Calculated properties

When PdSiSe [Pca21] is calculated with r²SCAN+rVV10, the unit-cell volume is 212.0 Å³ and the number of formula units Z is 4. We ran DFT (PBEsol) on Ag2ZnGeSe4 [I-4] and found that its conventional cell volume (Z = 2) is 386.8 Å³. We ran r²SCAN+rVV10 on AgF2 [Pbcn] and found that its unit cell volume (Z = 8) is 309.8 Å³. We ran PET-OMat-S (machine-learned potential) on InAl2N3 [P3m1] and found that its cell volume V (Z = 1) is 74.09 Å³ and its volume per atom is 12.35 Å³. When vacancy-ordered double perovskite Rb2TeI6 [P4/mnc] is calculated with r2SCAN meta-GGA, the unit-cell volume (Z = 2) is 808.6 Å³ and the volume per atom is 44.92 Å³. We ran PET-OMat-S (machine-learned potential) on Cd12Gd3La [P-6m2] and found that its unit cell volume is 401.8 Å³, its number of formula units Z is 1 and its volume per atom is 25.11 Å³. When Ga3O4 [Fd-3m] is calculated with DFT (PBE), the unit cell volume is 638.7 Å³ and the number of atoms in the cell is 56. We ran r²SCAN+U on Tc2TiBa3O9 [Amm2] and found that its unit cell volume (30 atoms) is 390.9 Å³ and its volume per atom is 13.03 Å³.